r2SCAN gives Ho2Si2O7 in #62 a distance to the next valence band of 0.00 eV.

r2SCAN predicts that Ba8PtSi2O14 in #12 has a distance to the next valence band of 0.02 eV.

r2SCAN gives KMg(NH)(NH2) in Pnma a distance to the next valence band of 0.00 eV.

r2SCAN+rVV10 predicts that CoNbTe2 in P3m1 has a distance to the next valence band of 0.04 eV.

r2SCAN predicts that high-temperature hexagonal barium monoaluminate has a distance to the next valence band of 0.00 eV.

r2SCAN gives Na3Sc2SbSe6 in #12 a distance to the next valence band of 0.56 eV.

r2SCAN predicts that Ag2PdO2 in C2/m has a distance to the next valence band of 0.55 eV.

r2SCAN gives K2Cd(SeO3)2 in R-3m a distance to the next valence band of 0.22 eV.

r2SCAN+rVV10 predicts that Pb3SnTe4 in Pmn21 has a distance to the next valence band of 0.00 eV.

r2SCAN gives Ca3USc2As6 in #12 a distance to the next valence band of 0.00 eV.

r2SCAN gives NaLaHgF6 in #143 a distance to the next valence band of 0.00 eV.

r2SCAN predicts that sodium triselenide in #62 has a distance to the next valence band of 0.00 eV.

r2SCAN+rVV10 gives C7H7CuINO2 in #14 a distance to the next valence band of 0.00 eV.

r2SCAN+rVV10 gives C11H11F3N2O3S in #2 a distance to the next valence band of 0.00 eV.

r2SCAN gives lithium carbide in #71 a distance to the next valence band of 0.82 eV.

r2SCAN predicts that Fr3La(PO4)2 in #164 has a distance to the next valence band of 0.00 eV.

r2SCAN+rVV10 gives C4H12N18O4Zn in #14 a distance to the next valence band of 0.00 eV.

r2SCAN gives sillimanite-type lithium zinc fluorosulfate a distance to the next valence band of 0.00 eV.

r2SCAN predicts that Sr2YPaN4 in #10 has a distance to the next valence band of 0.29 eV.

r2SCAN+rVV10 gives C4H12BKO12Sr in #1 a distance to the next valence band of 0.36 eV.

r2SCAN+rVV10 predicts that K2CeI2Cl4 in #12 has a distance to the next valence band of 0.01 eV.

r2SCAN gives RbBaBiO4 in I4mm a distance to the next valence band of 0.04 eV.

r2SCAN+rVV10 gives C10H14N2O4 in #2 a distance to the next valence band of 0.05 eV.

r2SCAN+rVV10 gives Cs3PaSe4 in #65 a distance to the next valence band of 0.36 eV.